First-principles data

Within r2SCAN+rVV10, CmSeI (Pmmn, no. 59) is found to have an average electron effective mass of 4.50 m_e.
K2Er4Cu4S9 (C2/m, no. 12) was studied in r²SCAN, where its average electron effective mass equals 0.68 m_e.
ordered SnHf0.75Zr0.25S3 (Pm, no. 6) was studied in GGA-PBEsol, where its average electron effective mass equals 0.65 m_e.
Within HSE, CuAgCdGeTe4 (I-4, no. 82) is found to have an average electron effective mass of 0.07 m_e.
Within r2SCAN+U, Sr2CrWO6 (I4/mmm) is found to have an average electron effective mass of 2.10 m_e.
Within r²SCAN, Na3AlF6 (I4/mmm, no. 139) is found to have an average electron effective mass of 0.63 m_e.
Within r2SCAN+rVV10, Al5Sb3Te3 (Pmm2, no. 25) is found to have an average electron effective mass of 0.41 m_e.
Within r²SCAN, Pb6(Te2O6)(TeO3)2Br4 (C2/m) is found to have an average electron effective mass of 0.63 m_e.
K3Pr2AcS6 (C2/m) was studied in r2SCAN+rVV10, where its average electron effective mass equals 0.59 m_e.
ordered Sc2Se2.5S0.5 (Fdd2, no. 43) was studied in DFT-LDA (remark: doubtful), where its average electron effective mass equals 0.35 m_e.
GaAlIn3BAs6 (Cm, no. 8) was studied in HSE, where its average electron effective mass equals 0.08 m_e.
Within r2SCAN+rVV10, CdZn4Te5 (P3m1) is found to have an average electron effective mass of 0.13 m_e.